First-principles data

Ca-Mg-Ag compound Ca2Mg3Ag (#194), mercury replacing silver, on 1 of 6 sublattice sites | MACE-MPA-0 (machine-learned potential) | substitution energy E_sub: -0.36 eV
Co2ZrSi2 (cobalt zirconium silicide) (#139), indium replacing cobalt, on 1 of 10 sublattice sites | HSE06 hybrid DFT (remark: doubtful: it includes the strain energy of another functional's geometry) | substitution energy E_sub: 3.38 eV
Cr-Rh compound Cr2Rh (#227), manganese replacing chromium, on 1 of 16 sublattice sites | DFT (PBEsol) | substitution energy E_sub: -0.07 eV
BaCa2MgSi2O8 (#147), antimony replacing silicon, on 1 of 6 sublattice sites | r2SCAN meta-GGA | substitution energy E_sub: 7.20 eV
Sc-Co-Al-Sn compound Sc3CoAl3Sn2 (#157), indium replacing aluminum, on 1 of 9 sublattice sites | DFT (PBEsol) | substitution energy E_sub: 0.56 eV
Zr6RuTe2 (zirconium ruthenium telluride) (#157), selenium replacing tellurium, on 1 of 6 sublattice sites | DFT (PBEsol) | substitution energy E_sub: -0.52 eV
HfNb3C4 (Cmmm), Ta substituting for Nb (site 1 of 2), 1 in 12 | SG4 (remark: doubtful: it includes the strain energy of another functional's geometry) | substitution energy E_sub: -0.14 eV
stannite-type Cu2CdSiTe4, zinc replacing copper, on 1 of 8 sublattice sites | r2SCAN meta-GGA (remark: doubtful) | substitution energy E_sub: 0.20 eV
GaAl3As4 (P3m1), Zn substituting for Al (site 2 of 3), 1 in 12 | r2SCAN+rVV10 (remark: doubtful: it includes the strain energy of another functional's geometry) | substitution energy E_sub: 1.31 eV
wolframite InTaO4 (#13), lutetium replacing tantalum, on 1 of 4 sublattice sites | HSE06 hybrid DFT | substitution energy E_sub: 4.70 eV
Ti3C2Si (P63/mmc), Mo substituting for Si, 1 in 8 | DFT (PBEsol) | substitution energy E_sub: 2.65 eV
ZnIn2SnAs4 (zinc indium tin arsenide) (#121), gold replacing zinc, on 1 of 4 sublattice sites | OFR2 (remark: doubtful: it includes the strain energy of another functional's geometry) | substitution energy E_sub: 1.17 eV